DFT results

We ran HSE06 on scheelite lanthanum niobate and found that its unit cell volume is 338.6 Å³ and its number of atoms in the cell is 24.
When rock salt lead telluride is calculated with PBE, the unit cell volume (Z = 4) is 283.4 Å³.
We ran r2SCAN on magnesium tantalate (MgTa₂O₆) in No. 136 and found that its cell volume V is 205.0 Å³, its number of atoms in the cell is 18 and its volume per atom is 11.39 Å³.
When Mn₂VTe₅ in No. 15 is calculated with r2SCAN+rVV10, the volume of the conventional unit cell (32 atoms) is 825.0 Å³.
We ran HSE06+D3 on ThCdAsN in R-3m and found that its unit cell volume (hexagonal axes, Z = 6) is 478.3 Å³ and its volume per atom is 19.93 Å³.
We ran PBEsol on ScPtSi in No. 109 and found that its volume of the conventional unit cell is 211.9 Å³, its number of formula units Z is 4 and its volume per atom is 17.66 Å³.
We ran PBEsol on TlHgBr₃ in No. 221 and found that its cell volume V (Z = 1) is 163.4 Å³.
When chalcopyrite magnesium silicon phosphide in No. 122 is calculated with HSEsol, the conventional cell volume is 328.0 Å³ and the number of formula units Z is 4.